Simulation summary

MnTiBr6 (manganese titanium bromide) in R-3 | DFT-r2SCAN (remark: another spin order may be lower) | magnetic moment: 5.00 μB/formula unit
Mn-Fe-Ni compound MnFeNi2 in I-4m2 | RPBE (remark: another spin order may be lower) | total magnetic moment per formula unit: 7.38 μB
tavorite LiCr(PO4)F | r²SCAN+U | total moment μ_tot: 3.00 μB per formula unit
Mg2PuIrO8 in Cmmm | DFT-r2SCAN | magnetic moment: 0.00 μB/formula unit